According to vdW-DF2, SbOBr in P4/nmm has a cell volume (6 atoms) of 134.9 Å³.
At the r²SCAN level, La2O2Te in #164 shows a volume of the unit cell (Z = 1) of 113.2 Å³.
At the r²SCAN level, AlPdO2 in #166 shows a unit-cell volume (hexagonal axes) of 124.3 Å³, a number of formula units Z of 3 and a volume per atom of 10.36 Å³.
According to r2SCAN+rVV10, Mg6GaGe2 in Immm has a unit cell volume of 390.1 Å³ and a number of formula units Z of 2.
According to MACE-MPA-0 (machine-learned potential), SnInCu2Au2 in #107 has a cell volume V of 224.0 Å³ and a number of formula units Z of 2.
According to PBEsol, Cs2BaZnCdS4 in Cm has a volume of the unit cell of 541.9 Å³ and a number of formula units Z of 2.
At the PET-OMAD-S (machine-learned potential) level, WSiGe in Cmmm shows a cell volume of 169.7 Å³ and a number of atoms in the cell of 12.
According to r²SCAN, ZrNi4P2 in P42/mnm has a volume of the conventional unit cell of 168.6 Å³ and a number of atoms in the cell of 14.
According to r²SCAN, CuBe3AlO5 in R3m has a volume of the unit cell (hexagonal axes) of 240.3 Å³ and a number of atoms in the cell of 30.
According to PBEsol, Mg4TeSe3 in #221 has a unit-cell volume of 173.6 Å³, a number of formula units Z of 1 and a volume per atom of 21.70 Å³.
At the r²SCAN level, NiLaTeO6 in #149 shows a conventional cell volume (9 atoms) of 118.3 Å³.
At the PBEsol level, HfZr3Mo2Ge4 in Amm2 shows a unit-cell volume of 346.9 Å³, a number of formula units Z of 2 and a volume per atom of 17.34 Å³.